Calculated properties

When the S 2p core level of CdInPS [R3m] (reference: 2H-TaS2, in space group 194) is calculated with DFT (r2SCAN), the core-level-to-VBM binding energy difference is 161.07 eV, the ΔBE is 0.26 eV, the initial-state BE shift is -0.15 eV and the core-level shift due to final-state effects is 0.42 eV. When monolayer GaTe on NbC(100) is calculated with r²SCAN+rVV10, the unrelaxed W$_{sep}$ is 0.491 J/m^2, the vertical distance between the monolayer and the surface is 3.242 Å, the contact work function is 3.668 eV and the VL shift on addition of the two-dimensional layer is 0.184 eV. We ran rVV10 on HfTiSe$_2$Te$_2$ [P2/m, monoclinic] (remark: without LO-TO splitting) and found that its highest Γ-point phonon frequency is 231 cm-1. When Ba$_3$LaTi$_2$O$_9$ [P$\bar{3}$m1, trigonal] is calculated with DFT (r2SCAN), the EFG V$_{zz}$ (La) is -18.9 ×10²¹ V/m², the EFG asymmetry (La) is 0.00, the La quadrupolar coupling constant C$_Q$ (absolute value) is 94.1 MHz, the highest La NQR frequency is 20.2 MHz, the EFG V$_{zz}$ (Ti) is 1.38 ×10²¹ V/m² and the EFG asymmetry (Ti) is 0.00. We ran HSE06 with spin–orbit coupling on electrons in CuCl [Pa-3] and found that its peak τ-scaled power factor σS²/τ at 300 K is 2.2 ×10¹⁰ W/(m K² s), its peak τ-scaled power factor σS²/τ at 600 K is 6.2 ×10¹⁰ W/(m K² s) and its peak τ-scaled power factor σS²/τ at 900 K is 11 ×10¹⁰ W/(m K² s). When Ti$_2$FeSi$_2$ [C2/m, monoclinic] is calculated with DFT (r2SCAN), the logarithmic derivative of the magnetic moment with respect to volume is 7.12 and the K is 148 GPa. We ran r²SCAN+rVV10 on Ba8Pt3Ag [R-3m] and found that its elastic tensor component C$_{11}$ is 31.7 GPa, its elastic tensor component C$_{12}$ is 12.4 GPa, its elastic tensor component C$_{13}$ is 9.5 GPa, its elastic tensor component C$_{33}$ is 14.4 GPa, its elastic tensor component C$_{44}$ is 4.6 GPa and its elastic tensor component C$_{14}$ is 1.4 GPa. When In$_4$AlAs$_3$Sb$_2$ [R3m, rhombohedral] is calculated with MACE-MPA-0 (machine-learned potential), the mean atomic volume is 31 Å^3/atom. When the (001) surface of BaFeF5 [P212121] is calculated with HSE06, as a correction to r²SCAN+rVV10 (remark: about 1.3 eV more on a face of like energy), the surface HSE06 ionization potential is 8.03 eV and the HSE06 electron affinity of the most stable surface is 2.95 eV. We ran DFT (r2SCAN) on Al$_8$C$_3$N$_4$ [R$\bar{3}$m, rhombohedral] (remark: metallic, and in good metals electrons carry most of the heat) and found that its Pugh's ductility index (B/G) is 1.61, its longitudinal elastic wave velocity (v$_l$) is 10.4 km s⁻¹, its sound velocity v$_T$ (shear mode) is 6.08 km s⁻¹, its v$_m$ is 6.75 km s⁻¹, its Debye temperature (Θ$_D$) is 903 K and its κ$_{min}$ is 2.5 W/m·K. We ran hybrid DFT (HSE06) on ZnFeNpO$_6$ [P$\bar{3}$1c, trigonal] and found that its calculated smallest direct band-gap energy E$_g$,dir is 2.54 eV and its calculated E$_g$ (with SOC) is 2.38 eV. We ran a learned potential on glassy SrSiAlO$_x$ (Sr:Si:Al = 44:37:19) and found that its mass density is 3.487 g/cm^3, its number density is 66.785 atoms/nm³ and its coordination number averaged over all cations is 5.301.